First-principles data

- ordered Mg0.25Cd0.75Se (P-43m, no. 215): AM05 conventional cell volume 223.0 Å³, number of atoms in the cell 8